Formula, Space group, System, Functional, Result
ordered MgZr0.5Ti0.5, "P4mm, tetragonal", "(110)-oriented surface, 6.3 Å thick film", LDA, D(E) averaged from about 0.2 eV below to about 0.2 eV above EF 1.462 states/eV per atom
Ca2LaPtO6, "P21/c, monoclinic", -, r²SCAN, absolute value of the nuclear quadrupole coupling constant of lanthanum 48.8 MHz; highest pure quadrupole resonance frequency of lanthanum 9.49 MHz
LiAlCr4Te8, "F-43m, cubic", -, r2SCAN+rVV10, saturation magnetisation μ_0M_s 0.38 T
Nb2TiC3, "Immm, orthorhombic", -, HSE06, D(E) averaged from about 0.2 eV below to about 0.2 eV above EF 0.259 states/eV per atom